r2SCAN gives the strontium tungsten nitride SrWN3 (C2/m, #12) a rms displacement along one axis at 298 K (Sr) of 0.084 Å, a rms displacement along one axis at 298 K (W) of 0.062 Å and a rms displacement along one axis at 298 K (N) of 0.085 Å.